Formula	Symmetry	Method	Small-sphere absorption in water over the 400–700 nm range [μm²/μm³]	Small-sphere absorption in water over the 700–1350 nm range [μm²/μm³]
Sc2Ru3Si	P63/mmc	r2SCAN	12	4.0
Mg-Ru-Zn compound Mg3RuZn8	P3m1	r2SCAN	8.6	3.1
Sc-Zr-Ni compound Sc4ZrNi	P4/mmm	r2SCAN	21	6.3
Sc-Pd-Pt compound Sc3PdPt2	P4/mmm	r2SCAN	33	5.5
hafnium bismuth antimonide Hf2BiSb	P4mm	r2SCAN	13	5.7
CaRhIrGa2	P4/nmm	r2SCAN	17	4.9
Y-Pd-Sn compound YPdSn3	I4mm	r2SCAN	11	3.5
Mg-In-Sn compound Mg15In4Sn	P4/mmm	r2SCAN	7.9	2.2
Ir-Hf-Al compound Ir2HfAl	P4/mmm	r2SCAN	12	9.0
Sc-Sn-Bi compound Sc2Sn3Bi	I41/amd	r2SCAN	13	4.4
Y2Pd3Si2	C2/m	r2SCAN	17	6.4
manganese palladium telluride MnPdTe2	R3m	r2SCAN+rVV10	25	11
La-Cu-Ag compound La2Cu2Ag	Cmmm	r2SCAN	28	4.0
copper silicide Cu7Si	Fm-3m	r2SCAN	20	2.3
Ta2Ru5Ge	Pbam	r2SCAN	6.2	3.8
Au2PoS	Cm	r2SCAN+rVV10	15	2.0